First-principles data

r2SCAN predicts that Pt6RhZr (P4/mmm) has a magnetisation of 0.18 T and a spin polarisation at Fermi level of -35 %.